Computed values

| Formula | Symmetry | Method | Plasma frequency [eV] | Rms Fermi velocity [×10⁵ m/s] | Resistivity times mean free path [×10⁻¹⁶ Ω m²] | Lowest plasma frequency [eV] | Highest plasma frequency [eV] | Resistivity times mean free path along best axis [×10⁻¹⁶ Ω m²] |
|---|---|---|---|---|---|---|---|---|
| Sc6MnGa5 | Immm | DFT (r2SCAN) | 3.10 | 3.24 | 19.2 | 2.91 | 3.20 | 17.5 |
| Y2Ag5 | Ibam | DFT (r2SCAN) | 3.54 | 3.91 | 16.8 | 3.28 | 3.85 | 14.3 |